Calculated properties

| crystal | space group | case | method | remark | result |
|---|---|---|---|---|---|
| Au3 Mn1 Pd4 | I4/mmm | - | r²SCAN | - | average interband dielectric loss factor ε″ over the 800–2500 nm band 34 |
| monoclinic ZrO2 | P21/c | Ga_Zr-N_O pair | r²SCAN | Ga_Zr–N_O(+6) may not be converged | metastable (+6/+5) level relative to the valence band maximum 0.24 eV |
| P4 Si1 Sn1 Zn2 | I-4 | - | HSE | - | computed smallest valence-to-conduction band separation at the same k-point 2.17 eV; computed band gap including spin-orbit coupling 1.92 eV; computed lowest direct energy gap with spin–orbit effects 2.14 eV |
| Al1 N3 O1 Si2 | P21/m | temperature: 300, grain: 20 | Boltzmann equation in r²SCAN | - | average lattice thermal conductivity at 300 K from the Boltzmann transport equation with r2SCAN 118.83 W/(m·K); worst-direction phonon thermal conductivity k_ph at 300 K (Boltzmann transport, r2SCAN) 75.81 W/(m·K); ratio of maximum to minimum directional lattice thermal conductivity at 300 K from the Boltzmann transport equation with the r2SCAN functional 2.58; average relative linewidth ⟨Γ/ω⟩ at 300 K from the r2SCAN phonon Boltzmann equation 0.25 %; proportion of κ_L due to wave-like phonon tunnelling at 300 K (Boltzmann equation, r2SCAN) 0.17 %; isotropically averaged lattice contribution to the thermal conductivity for a crystallite size of 20 nm at 300 K (DFT, r2SCAN) 20.1 W/(m·K) |
| La4 Mn3 Ru1 Si4 | P-4m2 | - | r²SCAN+SOC | - | MAE density 0.65 MJ/m³; magnetic anisotropy ΔE 0.35 meV per magnetic atom; spin magnetization μ₀M 0.09 T |
| RbBaVS4 | P21/m | - | r²SCAN+rVV10 | - | electron effective mass along b 1.5 m0; electron effective mass along an axis tilted 13 degrees from [101] 3.9 m0; electron effective mass along an axis tilted 7 degrees from [10−1] 4.7 m0 |
| Sb1 Se1 Th1 | P4/nmm | - | HSE | - | computed band-gap energy 0.0 eV |
| Ruddlesden-Popper Ba2SnO4 | I4/mmm | wavelength: 248, thickness: 2000, diameter: 50, bias: 3, gap: HSE06, bands: semilocal, shift: 0.19 | AMSET (on r²SCAN's bands) | with an input set by hand | μ_e in the photodiode 51.4 cm²/Vs; mobility μ_p of holes in the photodiode material 3.7 cm²/Vs |
| As2 Ba1 Ca1 Cd1 | Cmc21 | - | TASK | - | computed band-gap energy 1.7 eV |
| cubic CoAl(110)/cubic Sc2O3(110) interface | - | - | r²SCAN+rVV10 | this method failed a lab check: work of separation | work of separation 1.25 J m⁻² |
| a-ZnO–SnO2–Al2O3 (63.2 mol% ZnO, 33.2 mol% SnO2, 3.6 mol% Al2O3) | - | - | r²SCAN+rVV10 | a learned potential made the glass; this method failed its lab check; its conductivities tend to be low | thermal conductivity at 600 K from Allen-Feldman theory 0.913 W/(m·K) |
| Fe3 Mg2 Sn1 | R-3m | - | r²SCAN | - | computed band gap including spin-orbit coupling 0.00 eV |
| In3 Mg1 Pt2 Sr2 | Cm | - | r²SCAN | - | mean Bader charge on strontium atoms 1.35 e; mean Bader charge on magnesium atoms 1.39 e; mean Bader charge on platinum atoms -1.88 e; mean Bader charge on indium atoms -0.11 e |
| La1 Sc1 Si1 | I4/mmm | - | r²SCAN | - | computed band-gap energy 0.0 eV |
| Au2 Ca1 Ga1 Zn2 | P-3m1 | - | r²SCAN | - | hyperbolic bandwidth 0.00 eV; average interband dielectric loss factor ε″ over the 800–2500 nm band 33 |
| Ba2 Ni1 Rh1 Sn4 | Amm2 | - | r²SCAN | metallic, and in good metals electrons carry most of the heat | ratio of bulk to shear moduli (K/G) 2.28; longitudinal sound velocity 3.54 km s⁻¹; sound velocity v_T (shear mode) 1.86 km s⁻¹; mean sound velocity v_m 2.08 km s⁻¹; θ_Debye 208 K; κ_min 0.46 W/(m·K) |